Simulation summary

| Crystal | Space group | Functional | Remark | Total spin moment [μB per formula unit] |
|---|---|---|---|---|
| Ca2Hf2Ni11Pd | I4/mmm | r²SCAN | another spin order may be lower | 2.00 |
| Ni2Mn3O6 | C2 | r²SCAN+U | - | 0.00 |
| Ac1 Cd1 In1 O4 | P4122, tetragonal | r²SCAN | - | 0.00 |
| Co1 Ni5 Pd1 Pt1 | P4/mmm, tetragonal | GGA-PBEsol | another spin order may be lower | 5.64 |